Within r2SCAN, LaMnOTe<sub>2</sub> (C2/m, No. 12) (remark: not the ground state) is found to have a length of lattice vector a of 12.30 Å, a lattice parameter b of 4.129 Å and a unit-cell parameter c of 9.195 Å.

cubic RbH(100) with a tetragonal K<sub>2</sub>PdCl<sub>4</sub>(001) overlayer was studied in r²SCAN+rVV10, where its interface separation energy equals 0.268 J m⁻², its minimum distance across the interface d<sub>min</sub> equals 2.58 Å and its interface dipole potential equals -1.33 eV.

Within r2SCAN, TiCuSn2 (P4/nmm) is found to have a C<sub>abs</sub>/V of a small sphere in water (400–700 nm) of 11 μm²/μm³ and a C<sub>abs</sub>/V of a small sphere in water (700–1350 nm) of 3.8 μm²/μm³.

CoCrPaO<sub>6</sub> (P-1, No. 2) was studied in r²SCAN+U, where its m<sub>e</sub>* equals 16.00 m₀.

A (11-20) film of YHf<sub>2</sub>N<sub>3</sub> (approximately 10 Å thick, indexed in the ordered unit cell, with La on the outermost Y sites) was studied in SG4, where its E<sub>vac</sub> − E<sub>F</sub> equals 2.5 eV.

Within r2SCAN, Cu4CdZnSn2S8 (P-42m) (at 300 K) is found to have a median mean free path (MFP) of heat-conducting phonons of 180 nm, a thermal-conductivity-weighted median phonon group velocity of 2.3 km/s and a median τ of heat-carrying phonons of 66 ps.

Rb2SnTe3O12 (R-3m) was studied in r²SCAN shifted to the HSE06 gap, where its refractive index perpendicular to the c axis at 589 nm equals 1.84 and its refractive index n in the crystallographic c direction at λ = 589 nm equals 1.87.

A random alloy of (Y<sub>x</sub>Ca<sub>1−x</sub>)<sub>2</sub>Ru<sub>2</sub>O<sub>7</sub> (x = 0.875) (Fd-3m, No. 227) was studied in r2SCAN, where its ΔE<sub>f</sub> equals -2.4 eV per atom.

Within r²SCAN+SOC, Li<sub>2</sub>CrCl<sub>4</sub> (C2/m, No. 12) is found to have a magnetocrystalline anisotropy constant of 0.38 MJ/m³ and an anisotropy energy E<sub>ani</sub> of 0.33 meV per magnetic atom.

Within r2SCAN, NaCuAsO<sub>4</sub> (P2<sub>1</sub>/c, No. 14) is found to have a calculated minimum direct band gap of 1.31 eV.

Within LDA, NaAgGe2H6 (Pm) is found to have a ΔE<sub>f</sub> of 0.0 eV per atom.

Ag<sub>4</sub>InGa (C2/m, No. 12) was studied in r2SCAN (remark: elastically unstable), where its single-crystal elastic constant C44 equals 11.8 GPa, its single-crystal elastic constant C55 equals 24.5 GPa, its single-crystal elastic constant C66 equals 15.6 GPa, its single-crystal elastic constant C15 equals 18.7 GPa, its single-crystal elastic constant C25 equals 8.2 GPa and its single-crystal elastic constant C35 equals -4.1 GPa.

Within r2SCAN, Co2FeSe4 (C2/m) is found to have a ρλ along the worst axis of 94.1 ×10⁻¹⁶ Ω m².

Y<sub>3</sub>InN<sub>2</sub> (P6<sub>3</sub>/mmc, No. 194) was studied in Boltzmann equation in the hybrid HSE06, where its κ<sub>C</sub>/(κ<sub>P</sub> + κ<sub>C</sub>) at 300 K (phonon BTE, HSE06) equals 1.82 % and its mode-averaged phonon linewidth normalized by frequency at 300 K with the HSE06 hybrid functional equals 1.5 %.

CdGeAs2 (P-4m2) was studied in LDA, where its atomic volume equals 24 Å³/atom.

Within r²SCAN, harmonic, GaVO4 (Cmcm) (element: Ga) is found to have a lowest Γ-point optical phonon frequency (r2SCAN, negative if imaginary) of 158 cm⁻¹, a max. phonon frequency at q = 0 (r2SCAN, without NAC) of 963 cm⁻¹, a r2SCAN frequency of the softest cell-doubling mode (imaginary shown as negative) of 90 cm⁻¹, a most negative vibrational frequency with the r2SCAN meta-GGA (0 if all frequencies are real) of 0 cm⁻¹, a highest phonon frequency calculated with r2SCAN of 1032 cm⁻¹ and a first moment of the normalized r2SCAN phonon density of states of 418 cm⁻¹.